Simulation summary

ThB₄O₈ (space group C2/c, No. 15) by hybrid DFT (HSE06) -> magnetic moment per formula unit 0.00 μB
PaOTe (space group P4/nmm, No. 129) by DFT (r2SCAN) -> magnetic moment per formula unit 1.0 μB
VWSe₂Te₂ (space group P-6m2, No. 187) by DFT-PBE (remark: another spin order may be lower) -> magnetic moment per formula unit 0.84 μB
RbGeH₃ (space group P2₁/m, No. 11) by DFT (r2SCAN) -> magnetic moment per formula unit 0.00 μB